Calculated properties

formula; space group; case; theory; remark; result
ordered Ba₀.₅Ca₀.₅Cu₂Si₂; Cmmm, orthorhombic; -; MACE-MPA-0 (machine-learned potential); -; volume per atom 17.9 Å^3/atom
Tl₂(OH)Cl; P2₁/m, monoclinic; -; r2SCAN+rVV10 shifted to the HSE06 gap; -; "zero-frequency electronic refractive index 2.28; optical dielectric constant 5.19; index of refraction n for 589 nm light 2.43; long-wavelength birefringence 0.093; birefringence value (Δn) at λ = 589 nm 0.142; Abbe no. 10"
PaNiBN; P4/nmm, tetragonal; -; r²SCAN; -; "R(450 nm) 46 %; R(550 nm) 47 %; R(633 nm) 51 %; R(650 nm) 50 %"
ordered AgGaSe₁.₅S₀.₅; C2, monoclinic; -; r²SCAN; -; "mean Ag on-site force constant 47 N/m; mean Ga on-site force constant 155 N/m; mean Se on-site force constant 132 N/m; mean S on-site force constant 141 N/m"
Dy(101̄1) on Sr₂Sn(101); -; -; r2SCAN+rVV10; this method failed a lab check: work of separation; ideal work of separation (W_sep) 1.45 J m-2
Bi₂FeO₆; P4₂/mnm, tetragonal; (001) slab, terminated by half a layer of FeO₂ over BiO₂; r²SCAN; -; direction-averaged surface stress (tensile positive) -0.9 N/m
I-42d AgInSe2(110) on I-42d ZnSnAs2(110); -; -; r2SCAN+rVV10 with HSE06 band edges; -; "valence band step from the substrate to the film -0.566 eV; conduction band step from the substrate to the film -0.327 eV"
Li2Si3O7; Pbcm; -; r²SCAN; -; "shear modulus 46.1 GPa; E 115 GPa; negative ratio of transverse to axial strain 0.24; crystallographic density Dx 2.44 g cm⁻³; B 73.9 GPa; universal elastic anisotropy index 0.37"